Within PBEsol+DMFT, tetragonal Rh2Cu3 in I4/mmm is found to have a Sommerfeld constant of 28.815 mJ/(mol K²).

Within r²SCAN, orthorhombic Pd3Au4In in Immm is found to have an energy above hull (E_hull) of 15 meV per atom, an atomisation energy per atom of 3.82 eV per atom, a density of states at the Fermi level of 0.37 per eV per atom, a band-structure Sommerfeld coefficient γ_band of 6.88 mJ/(mol K²), a mass density of 15.15 g/cc and a heat of formation with spin-orbit effects included of -0.275 eV per atom.

orthorhombic Co3Si in Cmcm was studied in r²SCAN, where its energy above hull (E_hull) equals 11 meV per atom, its atomisation energy per atom equals 4.94 eV per atom, its density of states at the Fermi level equals 0.47 per eV per atom, its band-structure Sommerfeld coefficient γ_band equals 4.44 mJ/(mol K²) and its mass density equals 8.11 g/cc.

β-ZnP2O6 was studied in r²SCAN, where its molar heat capacity at constant volume at 50 K equals 30.6 J/(mol K), its molar heat capacity at constant volume at 100 K equals 63.9 J/(mol K), its molar heat capacity at constant volume at 200 K equals 111.6 J/(mol K), its molar heat capacity at constant volume at 298 K equals 142.2 J/(mol K), its molar heat capacity at constant volume at 600 K equals 189.9 J/(mol K) and its molar heat capacity at constant volume at 1000 K equals 209.7 J/(mol K).

tetragonal VFe5Al2 in I4/mmm was studied in r²SCAN, where its energy above hull (E_hull) equals 92 meV per atom, its atomisation energy per atom equals 4.53 eV per atom, its density of states at the Fermi level equals 0.60 per eV per atom, its band-structure Sommerfeld coefficient γ_band equals 11.36 mJ/(mol K²) and its mass density equals 6.38 g/cc.

Within PBEsol+DMFT, cubic Ta3MoC4 in Pm-3m is found to have a Sommerfeld constant of 8.552 mJ/(mol K²).

Within r²SCAN, amorphous tungsten-tantalum-silicon-boron (50 at.% W, 15 at.% Ta, 8 at.% Si and 27 at.% B) (remark: a learned potential made the glass) is found to have a S_vib(300 K) of 3.37 k_B per atom and a zero point energy EZP of 49.5 meV per atom.

tetragonal ZrScFePd in I4/mmm was studied in PBEsol+DMFT, where its Sommerfeld constant equals 11.220 mJ/(mol K²).

hexagonal LiGaGe in P63mc was studied in r²SCAN, where its energy above hull (E_hull) equals 9 meV per atom, its atomisation energy per atom equals 3.08 eV per atom, its density of states at the Fermi level equals 0.01 per eV per atom, its band-structure Sommerfeld coefficient γ_band equals 0.06 mJ/(mol K²) and its mass density equals 4.85 g/cc. In the lab, it shows a density of 4.84 g/cm³ (hexagonal, from lattice constants).

hexagonal Hf3Zr3FeSn2 in P-62m was studied in r²SCAN, where its energy above hull (E_hull) equals 25 meV per atom, its atomisation energy per atom equals 5.64 eV per atom, its density of states at the Fermi level equals 0.76 per eV per atom, its band-structure Sommerfeld coefficient γ_band equals 16.02 mJ/(mol K²), its mass density equals 9.60 g/cc and its heat of formation with spin-orbit effects included equals -0.386 eV per atom.

tetragonal Sr2Pd3ZnAl4 in P-4m2 was studied in r²SCAN, where its energy above hull (E_hull) equals 49 meV per atom, its atomisation energy per atom equals 3.81 eV per atom, its density of states at the Fermi level equals 0.51 per eV per atom, its band-structure Sommerfeld coefficient γ_band equals 12.1 mJ/(mol K²) and its mass density equals 5.48 g/cc.

tetragonal TaPd in P4/nmm was studied in PBEsol+DMFT, where its Sommerfeld constant equals 2.322 mJ/(mol K²).